Computed values

rhombohedral NaLiTaVO6 (R3) was studied in LDA, where its unit-cell volume (hexagonal axes) equals 307.2 Å³ and its number of atoms in the cell equals 30.
tetragonal Mn2FeSnN (P4/mmm) was studied in r2SCAN, where its unit-cell volume equals 66.10 Å³, its number of formula units Z equals 1 and its volume per atom equals 13.22 Å³.
Si2N2O (Cmc21) was studied in PBEsol, where its unit-cell volume (20 atoms) equals 240.0 Å³.
monoclinic SrRh2O4 (P2/c) was studied in r2SCAN, where its unit-cell volume equals 186.6 Å³, its number of formula units Z equals 2 and its volume per atom equals 13.33 Å³.
Within r2SCAN+U, Ba2CaCuNi2F14 (C2/c) is found to have a unit-cell volume of 1055 Å³ and a number of formula units Z of 4.
Within MACE-MPA-0 (machine-learned potential), Co4AlGe3 (R3) is found to have a unit-cell volume (hexagonal axes) of 294.2 Å³ and a number of atoms in the cell of 24.
orthorhombic Sr2Sn2Bi (Cmmm) was studied in PBEsol, where its unit-cell volume equals 324.8 Å³ and its number of atoms in the cell equals 10.
Within optB86b-vdW, monoclinic AuCdI3 (C2/m) is found to have a unit-cell volume of 695.4 Å³ and a number of atoms in the cell of 20.
Within PBEsol, CaCu5-type lanthanum pentanickel is found to have a unit-cell volume (6 atoms) of 82.02 Å³ and a volume per atom of 13.67 Å³.
Within r2SCAN, cubic Ag3TaS4 (P-43m) is found to have a unit-cell volume (8 atoms) of 188.6 Å³ and a volume per atom of 23.58 Å³.
Within MACE-MPA-0 (machine-learned potential), Sr2OsGaO6 (Fm-3m) (remark: not the ground state) is found to have a unit-cell volume of 498.1 Å³ and a number of formula units Z of 4.
Within PBEsol, hexagonal TiNi6Ge6 (P6/mmm) is found to have a unit-cell volume (13 atoms) of 166.5 Å³.